DFT results

compound & symmetry & theory & result \\
\hline
C12H8Br2CoN4 & Pnnm & r²SCAN+rVV10 shifted to the HSE06 gap & refractive index at long wavelengths 1.80; electronic permittivity 3.23; refractive index at 589 nm 1.85; birefringence at long wavelengths 0.294; birefringence at 589 nm 0.320; Abbe number 21 \\
Cu2C3N3H3I2 & Cmc21 & r²SCAN shifted to the HSE06 gap & refractive index at long wavelengths 2.06; electronic permittivity 4.26; refractive index at 589 nm 2.27; birefringence at long wavelengths 0.068; birefringence at 589 nm 0.079; onset of direct absorption at 1 per μm 2.25 eV \\
CaCuGe2O6 & P21/c & r²SCAN shifted to the HSE06 gap & refractive index at long wavelengths 1.80; electronic permittivity 3.24; refractive index at 589 nm 1.83; birefringence at long wavelengths 0.047; birefringence at 589 nm 0.052; Abbe number 44 \\
Y2BrCl2 & C2/m & r²SCAN+rVV10 shifted to the HSE06 gap & refractive index at long wavelengths 2.73; electronic permittivity 7.47; refractive index at 589 nm 2.37; birefringence at long wavelengths 0.211; birefringence at 589 nm 1.007; onset of direct absorption at 1 per μm 1.34 eV \\
Ga3AsTe2Se & Cm & r²SCAN+rVV10 shifted to the HSE06 gap & refractive index at long wavelengths 3.02; electronic permittivity 9.13; refractive index at 589 nm 3.52; birefringence at long wavelengths 0.048; birefringence at 589 nm 0.045; onset of direct absorption at 1 per μm 1.78 eV \\
Na2CaMnAl2P2O10H2F4 & P-1 & r²SCAN+U shifted to the HSE06 gap & refractive index at long wavelengths 1.57; electronic permittivity 2.46; refractive index at 589 nm 1.58; birefringence at long wavelengths 0.010; birefringence at 589 nm 0.009; Abbe number 84 \\
C14H32MgN10O16 & P-1 & r²SCAN+rVV10 shifted to the HSE06 gap & refractive index at long wavelengths 1.68; electronic permittivity 2.84; refractive index at 589 nm 1.73; birefringence at long wavelengths 0.376; birefringence at 589 nm 0.450; Abbe number 19 \\
C18H18Br2N2 & P21/c & r²SCAN+rVV10 shifted to the HSE06 gap & refractive index at long wavelengths 1.80; electronic permittivity 3.23; refractive index at 589 nm 1.86; birefringence at long wavelengths 0.420; birefringence at 589 nm 0.498; Abbe number 18 \\
Sn2Mg2K3Rb & Pm & r²SCAN shifted to the HSE06 gap & refractive index at long wavelengths 3.37; electronic permittivity 11.4; refractive index at 589 nm 3.38; birefringence at long wavelengths 0.708; birefringence at 589 nm 1.527; onset of direct absorption at 1 per μm 0.81 eV \\
C7H19Cl2CuN3 & P-1 & r²SCAN+rVV10 shifted to the HSE06 gap & refractive index at long wavelengths 1.66; electronic permittivity 2.75; refractive index at 589 nm 1.68; birefringence at long wavelengths 0.066; birefringence at 589 nm 0.087; Abbe number 32 \\
ilmenite-type potassium metaantimonate & - & r²SCAN shifted to the HSE06 gap & refractive index at long wavelengths 1.74; electronic permittivity 3.02; refractive index at 589 nm 1.76; birefringence at long wavelengths 0.036; birefringence at 589 nm 0.040; Abbe number 42 \\
Cs3SrHg2F9 & P-3m1 & r²SCAN shifted to the HSE06 gap & refractive index at long wavelengths 1.59; electronic permittivity 2.53; refractive index at 589 nm 1.61; birefringence at long wavelengths 0.005; birefringence at 589 nm 0.007; Abbe number 43 \\
CoV3P4O16 & P1 & r²SCAN+U shifted to the HSE06 gap & refractive index at long wavelengths 1.97; electronic permittivity 3.87; refractive index at 589 nm 1.67; birefringence at long wavelengths 0.156; birefringence at 589 nm 0.684; onset of direct absorption at 1 per μm 1.73 eV \\
lead diformate & P212121 & r²SCAN+rVV10 shifted to the HSE06 gap & refractive index at long wavelengths 1.83; electronic permittivity 3.35; refractive index at 589 nm 1.86; birefringence at long wavelengths 0.043; birefringence at 589 nm 0.047; Abbe number 35 \\
MgSnF4 & C2 & r²SCAN+rVV10 shifted to the HSE06 gap & refractive index at long wavelengths 1.72; electronic permittivity 2.94; refractive index at 589 nm 1.76; birefringence at long wavelengths 0.139; birefringence at 589 nm 0.182; Abbe number 21 \\
TaBr2F2 & Immm & r²SCAN+rVV10 shifted to the HSE06 gap & refractive index at long wavelengths 2.05; electronic permittivity 4.20; refractive index at 589 nm 2.14; birefringence at long wavelengths 0.515; birefringence at 589 nm 0.641; Abbe number 15 \\
CrInCl2F & P4/mmm & r²SCAN+U shifted to the HSE06 gap & refractive index at long wavelengths 2.12; electronic permittivity 4.48; refractive index at 589 nm 2.27; birefringence at long wavelengths 0.108; birefringence at 589 nm 0.186; onset of direct absorption at 1 per μm 2.44 eV \\
Pu2LiRb3Se6 & C2/m & r²SCAN+rVV10 shifted to the HSE06 gap & refractive index at long wavelengths 2.59; electronic permittivity 6.68; refractive index at 589 nm 2.56; birefringence at long wavelengths 0.566; birefringence at 589 nm 0.374; onset of direct absorption at 1 per μm 1.40 eV \\
Bi6PbS10 & R-3m & r²SCAN+rVV10 shifted to the HSE06 gap & refractive index at long wavelengths 3.55; electronic permittivity 12.6; refractive index at 589 nm 4.55; birefringence at long wavelengths 0.192; birefringence at 589 nm 0.120; onset of direct absorption at 1 per μm 1.83 eV \\
CaTlRb2Br5 & P4/mmm & r²SCAN+rVV10 shifted to the HSE06 gap & refractive index at long wavelengths 1.73; electronic permittivity 3.00; refractive index at 589 nm 1.78; birefringence at long wavelengths 0.037; birefringence at 589 nm 0.037; Abbe number 23 \\
RbTlAg2Cl4 & I222 & r²SCAN+rVV10 shifted to the HSE06 gap & refractive index at long wavelengths 1.94; electronic permittivity 3.75; refractive index at 589 nm 2.00; birefringence at long wavelengths 0.072; birefringence at 589 nm 0.074; Abbe number 21 \\
Os2Y5O12 & C2/m & r²SCAN shifted to the HSE06 gap & refractive index at long wavelengths 2.29; electronic permittivity 5.26; birefringence at long wavelengths 0.479; birefringence at 589 nm 1.757; onset of direct absorption at 1 per μm 1.81 eV; calculated onset above band gap 0.39 eV \\
CeRb2Br4F2 & C2/m & r²SCAN+rVV10 shifted to the HSE06 gap & refractive index at long wavelengths 1.80; electronic permittivity 3.24; refractive index at 589 nm 1.90; birefringence at long wavelengths 0.185; birefringence at 589 nm 0.279; onset of direct absorption at 1 per μm 2.60 eV \\
Ge3Te2Se & P3m1 & r²SCAN+rVV10 shifted to the HSE06 gap & refractive index at long wavelengths 5.57; electronic permittivity 31.0; refractive index at 589 nm 5.85; birefringence at long wavelengths 0.476; birefringence at 589 nm 0.433; onset of direct absorption at 1 per μm 0.94 eV \\